First-principles data

| formula | symmetry | theory | result |
|---|---|---|---|
| CdAt | P-3m1, #164 | r2SCAN | Eg (r2SCAN, no SOC) 1.26 eV |
| CuMg2AlTe4 | I-4, #82 | r2SCAN | E_f -0.7 eV per atom |